DFT results

Ni4Ti3Ge2Si2 (Immm) / r²SCAN / volume of the unit cell: 290.2 Å³ / number of atoms in the cell: 22
SrMgMo2N4 (P-3m1) / r²SCAN / volume of the unit cell (8 atoms): 87.44 Å³
KHg (P-1) / MACE-MPA-0 (machine-learned potential) / volume of the unit cell (8 atoms): 318.7 Å³ / volume per atom: 39.83 Å³
TlSrRhF6 (Imma) / r²SCAN / volume of the unit cell: 604.4 Å³ / number of formula units Z: 4
Hg4OF2 (I-42d) / r2SCAN+rVV10 / volume of the unit cell: 564.5 Å³ / number of formula units Z: 4 / volume per atom: 20.16 Å³
NbO2Br (Ama2) / r2SCAN+D4 / volume of the unit cell: 281.1 Å³ / number of atoms in the cell: 16
ZnHg3S4 (R3m) / r²SCAN / volume of the unit cell (hexagonal axes): 583.6 Å³ / number of formula units Z: 3
BiSn2K2Sb (P3m1) / HSE / volume of the unit cell (Z = 1): 227.8 Å³
VTi3O6 (Cmmm) / PBE+U / volume of the unit cell (Z = 2): 225.0 Å³
Rh2ScGe2 (I4/mmm) / GGA-PBEsol / volume of the unit cell (10 atoms): 163.3 Å³
Ga3InBSb5 (R3m) / GGA-PBEsol / volume of the unit cell (hexagonal axes, Z = 3): 825.5 Å³ / volume per atom: 27.52 Å³
PbLiCsF6 (P312) / SevenNet-l3i5 (machine-learned potential) / volume of the unit cell (Z = 1): 180.6 Å³
Mn4WTa (P-3m1) / r²SCAN / volume of the unit cell: 165.4 Å³ / number of formula units Z: 2
AlLaSi2 (P-6m2) / r²SCAN / volume of the unit cell: 185.0 Å³ / number of atoms in the cell: 8
AlGaN2 (F-43m) / MACE-MPA-0 (machine-learned potential) / volume of the unit cell: 714.1 Å³ / number of formula units Z: 16 / volume per atom: 11.16 Å³
Ga3Na4Ge3O12Cl sodalite / r²SCAN / volume of the unit cell (Z = 2): 757.6 Å³